Co2(OH)3Br (C2/m), at 300 K by r2SCAN+U -> lattice thermal conductivity within one 100 nm grain (a) 4.2 W/(m K), lattice thermal conductivity within one 100 nm grain (b) 2.8 W/(m K), lattice thermal conductivity within one 100 nm grain (c) 3.7 W/(m K)
ZnV<sub>2</sub>Te<sub>2</sub>O<sub>10</sub> (P-1), at a temperature of 300 K by r²SCAN -> lattice thermal conductivity within one 100 nm grain (a) 2.0 W/(m K), lattice thermal conductivity within one 100 nm grain (b) 3.0 W/(m K), lattice thermal conductivity within one 100 nm grain (c) 2.2 W/(m K)
ZnFeSi<sub>2</sub>O<sub>6</sub> (C2/c), at a temperature of 300 K by r2SCAN+U -> lattice thermal conductivity within one 100 nm grain (a) 3.0 W/(m K), lattice thermal conductivity within one 100 nm grain (b) 2.7 W/(m K), lattice thermal conductivity within one 100 nm grain (c) 5.6 W/(m K)
CdGa<sub>4</sub>As<sub>4</sub>Se (R3m), at a temperature of 300 K by r²SCAN -> lattice thermal conductivity within one 100 nm grain (a) 8.5 W/(m K), lattice thermal conductivity within one 100 nm grain (b) 8.5 W/(m K), lattice thermal conductivity within one 100 nm grain (c) 2.2 W/(m K)
chromium vanadium sulfide (Cr<sub>2</sub>VS<sub>4</sub>) (Cm), at a temperature of 600 K by r²SCAN -> lattice thermal conductivity within one 100 nm grain (a) 3.2 W/(m K), lattice thermal conductivity within one 100 nm grain (b) 4.5 W/(m K), lattice thermal conductivity within one 100 nm grain (c) 3.4 W/(m K)
IrSbS<sub>4</sub> (C2/m), at a temperature of 600 K by r2SCAN+rVV10 -> lattice thermal conductivity within one 100 nm grain (a) 3.1 W/(m K), lattice thermal conductivity within one 100 nm grain (b) 13 W/(m K), lattice thermal conductivity within one 100 nm grain (c) 12 W/(m K)
Ca5Ge3O11 (P-1), at 300 K by r²SCAN -> lattice thermal conductivity within one 100 nm grain (a) 1.9 W/(m K), lattice thermal conductivity within one 100 nm grain (b) 1.9 W/(m K), lattice thermal conductivity within one 100 nm grain (c) 1.4 W/(m K)
langasite-type Sr<sub>3</sub>Ga<sub>3</sub>TaSi<sub>2</sub>O<sub>14</sub>, at a temperature of 300 K by r²SCAN -> lattice thermal conductivity within one 100 nm grain (a) 1.2 W/(m K), lattice thermal conductivity within one 100 nm grain (b) 1.2 W/(m K), lattice thermal conductivity within one 100 nm grain (c) 2.0 W/(m K)